r2SCAN gives ScP3O8F2 (space group P1) a density ρ of 2.57 g cm⁻³, a formation energy with respect to competing phases of -8 meV atom⁻¹ and a cohesive energy (E_coh) of 5.53 eV atom⁻¹.
r2SCAN+rVV10 predicts that orthorhombic K2AuAs (space group Cmcm, #63) has a mean atomic volume of 28.6 Å³ per atom.
HSE06 gives monoclinic Li2BiSbS4 (space group C2, #5) a mean atomic volume of 21.2 Å³ per atom.
LDA (VWN) gives zinc blende ZnS (space group F-43m, #216) a calculated bandgap energy of 1.99 eV. In experiments on it, the band gap is 3.67 eV (cubic, 298 K).